## rhombohedral lanthanum yttrium oxide LaYO2 (space group R-3m, no. 166)
r²SCAN with spin–orbit coupling results
remark: The undoped crystal's own electrons and holes change the coefficient by 10 μV/K or more up to 10²⁰ per cm³ at 300 K, up to 10²¹ at 600 K and up to 10²¹ at 900 K, and the second set's often at heavier doping and lower temperature too. Those values, of which some even have their sign reversed, hang on the overlap, and on giving electrons and holes the same relaxation time. r2SCAN can close a real gap. HSE06 gives these bands no gap
undoped Seebeck coefficient with scattering by density of states (300 K): -17 μV/K
undoped Seebeck coefficient with scattering by density of states (600 K): 7 μV/K
undoped Seebeck coefficient with scattering by density of states (900 K): 30 μV/K